{"compound": "NH4GaBr4", "space_group": "I4_1/a", "method": "r2SCAN meta-GGA", "electric field gradient V_zz at the Ga site [10²¹ V/m²]": 1.21, "field-gradient asymmetry (V_xx − V_yy)/V_zz at the Ga nucleus": 0.00, "pure quadrupole resonance frequency of ⁶⁹Ga [MHz]": 2.50, "nuclear quadrupole coupling constant (NQCC) of gallium-69 [MHz]": 4.99}